MnP-type IrSi by DFT (r2SCAN) → density of states N(E) averaged over approximately EF ± 0.4 eV 0.378 states/eV per atom
C₅H₆N₄ [P-1, No. 2] by r2SCAN+rVV10 → rate of change of the band gap with pressure -12.5 meV/GPa, theoretical band gap volume deformation potential 0.18 eV, theoretical hydrostatic deformation potential of the lowest direct gap (dE/d ln V) 0.18 eV, bulk modulus 14.3 GPa
C₄H₁₄Cl₂N₂Pd [P2₁/c, No. 14] by r2SCAN+rVV10 → average Bader volume of N 9.4 Å^3, average Bader volume of H 6.1 Å^3, average Bader volume of Pd 20.0 Å^3, average Bader volume of C 9.2 Å^3, average Bader volume of Cl 30.8 Å^3
Hf3C2 [R-3m] by DFT (r2SCAN) → small-sphere absorption in water over the 400–700 nm range 14 μm²/μm³, small-sphere absorption in water over the 700–1350 nm range 7.9 μm²/μm³
Sr₃GeO [Pnma, No. 62], hole carriers by HSE06 + SOC → Seebeck coefficient α for a doping density of 1e+18/cm³ at 300 K 383 uV/K, Seebeck coefficient α for a doping density of 1e+19/cm³ at 300 K 203 uV/K, Seebeck coefficient α for a doping density of 1e+20/cm³ at 300 K 88 uV/K
BaAl2Si2 [P-3m1] by DFT (r2SCAN) → Ba 5d partial density of states at the Fermi level per eV per Ba atom 0.12, Al 3p partial density of states at the Fermi level per eV per Al atom 0.039, Si 3p partial density of states at the Fermi level per eV per Si atom 0.12
Pd(111)–single-layer α-In₂Se₃ (octahedral In down) interface by r2SCAN+rVV10 with HSE06 band edges (remark: the sheet didn't stay whole; this method failed a lab check: a barrier's change between two contacts, against spectra) → φBn -0.173 eV, φBp 1.711 eV
Ni2SiO4 [Pnma], neutral O vacancy by r2SCAN+U → vacancy-induced change in total magnetic moment 0.00 μ_B
Cu₃Rh₂IrMg₆ [C2/m, No. 12] by PET-OMAD-S (machine-learned potential) → minimum optical phonon frequency ω_min at the Γ point (imaginary modes negative) 43.78 1/cm
ZrHf₃C₄ [Pm-3m, No. 221], neutral carbon monovacancy (next to 4 Hf and 2 Zr), 32-atom cell by mBEEF → density of states N(E) averaged over approximately EF ± 0.4 eV 0.174 states/eV per atom
SnAgLa₃S₇ [P6₃, No. 173] by DFT (r2SCAN) (remark: signs depend on the cell's orientation) → EO coefficient r13 0.60 pm/V, EO coefficient r51 -0.47 pm/V, EO coefficient r33 -0.44 pm/V, EO coefficient r41 0.08 pm/V
amorphous Si₃₀B₄₂N₁₉O₉ (2.638 g/cc) by r2SCAN+rVV10 (remark: a learned potential made the glass) → specific heat capacity in the harmonic approximation at 500 K 1.14 J/(g K), specific heat capacity in the harmonic approximation at 600 K 1.22 J/(g K)
Pt₂Ti₃Si [P4/mmm, No. 123] by PET-OMat-S (machine-learned potential) → minimum optical phonon frequency ω_min at the Γ point (imaginary modes negative) 60.93 1/cm
BiSb3Se6 [P21/m] by r2SCAN and r2SCAN+rVV10 → largest ωLO among the polar modes 215 1/cm
CoRh2Ga3 [P4/mmm] by r2SCAN + SOC → Co orbital magnetic moment (spin quantization axis along c) 0.038 μ_B, m_orb(Co) for M ∥ b 0.038 μ_B
trigonal Pr₂O₃(0001) with a cubic CeO₂(111) overlayer by r2SCAN+rVV10 → separation work 2.21 J/m², minimum interfacial distance 2.36 Å, interface dipole potential 0.755 eV